Computed values

formula	symmetry	theory	result
Na3ScBr6	P-31c	r2SCAN	unit cell volume (20 atoms) 599.4 Å³
Zr2TiVAs2	Immm	HSE06	unit cell volume (Z = 2) 202.9 Å³
NaHgP	P4/nmm	PBE	unit cell volume 135.1 Å³; number of atoms in the cell 6
HfNb2CN2	P-3m1	PBEsol	unit cell volume 65.88 Å³; number of formula units Z 1
CdHgSe2	P-4m2	WC	unit cell volume (4 atoms) 115.5 Å³
O3-NaScO2	-	HSE06	unit cell volume (hexagonal axes) 141.0 Å³; number of formula units Z 3
TaCr2N	Cmmm	MACE-MPA-0 (machine-learned potential)	unit cell volume (8 atoms) 93.07 Å³
LaGa2Sb	P4/mmm	r2SCAN	unit cell volume 96.75 Å³; number of formula units Z 1